{"formula": "La6Nb4O24Sr5(101) slab", "sg": "I4_1/a", "xc": "DFT-r2SCAN", "remark": "may be polar", "surface formation energy [J m-2]": 1.1}
{"formula": "Fe6Zn", "sg": "R-3m", "case": "(01-15) surface", "xc": "DFT-r2SCAN", "surface formation energy [J m-2]": 2.2}
{"formula": "niobium hemicarbide (Nb2C)", "sg": "Pbcn", "case": "(001) face, terminated by Nb over C", "xc": "DFT-r2SCAN", "surface formation energy [J m-2]": 3.3}
{"formula": "AgF4Mg(001) slab", "sg": "P2_1/c", "case": "t_film = 5.4 Å", "xc": "DFT-r2SCAN", "surface formation energy [J m-2]": 0.6}
{"formula": "SrAg2InGa", "sg": "Imm2", "case": "(010) surface, 6.7 Å film", "xc": "r2SCAN+SOC", "remark": "doubtful: it includes the strain energy of another functional's geometry", "surface formation energy [J m-2]": 0.8}
{"formula": "Sc3MgC", "sg": "Pm-3m", "case": "(100) surface", "xc": "DFT (LDA)", "surface formation energy [J m-2]": 1.2}
{"formula": "Cs2Pb2Te3(111) slab", "sg": "I2_13", "xc": "r2SCAN+rVV10", "remark": "may be polar", "surface formation energy [J m-2]": 0.3}
{"formula": "Tb3ThN4", "sg": "Cmmm", "case": "(010) surface", "xc": "DFT-r2SCAN", "surface formation energy [J m-2]": 1.1}
{"formula": "orthorhombic magnesium tin nitride(320) slab", "xc": "DFT-r2SCAN", "remark": "may be polar", "surface formation energy [J m-2]": 1.9}
{"formula": "FO6SbTa2(121) slab", "sg": "Imma", "xc": "DFT-r2SCAN", "surface formation energy [J m-2]": 0.3}
{"formula": "chalcopyrite As2BeSn(101) slab", "xc": "DFT-r2SCAN", "surface formation energy [J m-2]": 0.8}